Computed values

Formula	Symmetry	System	Theory	Remark	Result
γ-Ge3N4	Fd-3m	(110) surface, ending in half a plane of N over half a plane of Ge, half a plane of N and Ge2N2, from the bulk band edges	DFT-HSE06	-	surface electron affinity χ 4.45 eV
BaY2Te4	Pnma	Y vacancy, site 4c at 0.06 0.25 0.39	r2SCAN+rVV10 with HSE06 band edges	further charges may be stable	number of unpaired electrons (q = +1) 0.00; number of unpaired electrons (q = -1) 0.00; number of unpaired electrons (q = -2) 1; number of unpaired electrons (q = -3) 0.00